DFT results

Q: What does DFT (PBEsol) give for Cr5 V4 (space group I4/mmm, #139)?
A: The unit cell volume (Z = 2) is 213.1 Å³.

Task: estimate the DFT (r2SCAN) result for Pd1 Se1 (space group P4₂/mmc, #131).
Answer: unit cell volume (4 atoms) 87.48 Å³ and volume per atom 21.87 Å³

Task: estimate the SevenNet-l3i5 (machine-learned potential) result for F8 Mg3 Zn1 (space group Cmmm, #65).
Answer: unit cell volume 276.8 Å³ and number of formula units Z 2

Q: What does DFT (r2SCAN) give for K24Ag7RhF48 (space group P-1)?
A: The unit cell volume is 1313 Å³, the number of atoms in the cell is 80 and the volume per atom is 16.41 Å³.

Task: estimate the AM05 result for In1 Ir1 S1 (space group Pmn2₁, #31).
Answer: unit cell volume 107.8 Å³ and number of atoms in the cell 6

Task: estimate the r²SCAN+SOC result for ZrPd3 (space group I4/mmm).
Answer: unit cell volume 128.9 Å³ and number of formula units Z 2

Q: What does r²SCAN+rVV10 give for K2SnAs2 (space group Ibam)?
A: The unit cell volume (20 atoms) is 662.6 Å³.

Task: estimate the HSEsol result for La3PS2 (space group C2/m).
Answer: unit cell volume 304.1 Å³ and number of atoms in the cell 12

Task: estimate the DFT (PBE) result for MnP-type NiGe.
Answer: unit cell volume 109.5 Å³ and number of atoms in the cell 8

Q: What does r²SCAN+rVV10 give for C4 Nb3 W1 (space group Pm3̄m, #221)?
A: The unit cell volume is 87.60 Å³ and the number of formula units Z is 1.

Task: estimate the r²SCAN+rVV10 result for Cu2IrO3 (space group C2/m).
Answer: unit cell volume 279.1 Å³ and number of atoms in the cell 24

Q: What does DFT (PBE) give for AgCu2In (space group F-43m)?
A: The unit cell volume (Z = 4) is 256.9 Å³.